Calculations on half-Heusler HfRhAs (F-43m) with PET-OMat-S (machine-learned potential) yield a lowest optical phonon at the zone centre (negative if imaginary) of 169.9 cm⁻¹. Calculations on NbPtTl (F-43m) with GGA-PBEsol yield a lowest optical phonon at the zone centre (negative if imaginary) of 149.1 cm⁻¹ and a birefringence (extraordinary less ordinary index) of 0.000.